Calculated properties

Cu2InGaO4 (P-3m1, No. 164), tin incorporated on the indium sublattice (Sn_In), at the allowed chemical potentials that minimize its formation energy by r2SCAN with HSE06 band edges -> formation energy with Fermi level at valence band top (charge +1) -0.46 eV, formation energy with Fermi level at valence band top (charge 0) 1.32 eV
MgNiPt2 (P4/mmm, No. 123) by DFT-r2SCAN -> volume 14.1 Å³ per atom
thorium diselenide (ThSe2) (Pnma, No. 62), at 600 kelvin by r2SCAN+rVV10 -> cubic forces at classical thermal displacements percent of harmonic 22, four phonon percent of heat carrying phonons scattering 15, tunnelling percent of conductivity 21
MgMn2V2O8 (Amm2) by r2SCAN+U -> bulk over shear modulus 2.43, longitudinal sound speed 6.50 km/s, transverse sound speed 3.35 km/s, mean sound speed 3.75 km/s, Debye temperature 482 K, minimum lattice thermal conductivity 1.4 W/(m K)
ReO3-type scandium fluoride by rev-vdW-DF2 -> elastic constant C33 243 GPa, elastic constant C44 18.6 GPa, elastic constant C66 18.6 GPa
Ag3Zn7Al (P3m1) by DFT-r2SCAN -> unscreened plasma energy of free electrons 6.79 eV, least unscreened plasma energy over polarisations 6.53 eV, lowest plasmon 10.75 eV, plasmonic quality −ε1/ε2 at 633 nm 1.1, sunlight absorbed by an opaque piece 20 %, daylight through a 10 nm film 15 %
Ge9Te (Cmc21, No. 36) by DFT-HSE06 -> calculated least direct gap 1.15 eV
Rb2CaH4 (I4/mmm, No. 139) by an estimate of Ce³⁺'s light (r2SCAN+U ΔSCF and a learned potential's force constants) -> estimated Stokes shift of Ce³⁺ 0.30 eV, estimated width of each of Ce³⁺'s two emission bands at 300 K 332 meV